Simulation summary

crystal; space group; theory; remark; result
ordered Rb0.75Li0.25TlCl2; C2/m, monoclinic; r2SCAN+rVV10; -; "energy above hull 75 meV/atom; cohesive energy 3.16 eV/atom; density 4.47 g/cm³; formation energy with spin-orbit coupling -1.610 eV/atom"
potassium strontium protactinium selenide (K2SrPaSe4); P2/m, monoclinic; r2SCAN+rVV10; -; "energy above hull 9 meV/atom; cohesive energy 4.52 eV/atom; density 4.76 g/cm³; formation energy with spin-orbit coupling -1.832 eV/atom"
Cs2Mn3Se4; Ibam; r2SCAN+rVV10; -; "energy above hull 0.0 meV/atom; cohesive energy 3.76 eV/atom; density 4.77 g/cm³"
double perovskite strontium yttrium niobate; -; r²SCAN; -; "energy above hull 0.0 meV/atom; cohesive energy 6.51 eV/atom; density 5.34 g/cm³"
C12H16NiO2S8; P-1, triclinic; r2SCAN+rVV10; -; "energy above hull 202 meV/atom; cohesive energy 4.33 eV/atom; density 1.81 g/cm³"
dysprosium uranium selenide (DyUSe4); C2/m, monoclinic; r2SCAN+rVV10; 4f levels left out; "energy above hull 65 meV/atom; density 6.66 g/cm³; net moment without 4f moments 0.00 μB per formula unit"